r²SCAN gives Ni2ZnAl [No. 123] a bulk modulus of 173 GPa.
PBEsol predicts that RbBiSTe [No. 160] has a bulk modulus of 33 GPa.
r²SCAN predicts that SrIr2In5 [No. 71] has a bulk modulus of 71 GPa.
r²SCAN gives MnZn2P2 [No. 164] a bulk modulus of 82 GPa.
r2SCAN+U predicts that TiV6O8 [No. 121] has a bulk modulus of 150 GPa.
r2SCAN+rVV10 gives Sr2CdAs2 [Cmc21] a bulk modulus of 45 GPa.
Experiment gives Ga2O3 (C2/m) a bulk modulus of 185 GPa (β, 298 K, Voigt average of measured single-crystal stiffnesses). BLYP gives β-Ga2O3 [C2/m] a bulk modulus of 146 GPa.
PBEsol gives Hf2Sn [No. 139] a bulk modulus of 121 GPa.